First-principles data

MgHg3Cl8 in R-3m; r2SCAN+rVV10; energy of formation -1.16 eV/atom
Nb in P63/mmc; r2SCAN; energy of formation 0.14 eV/atom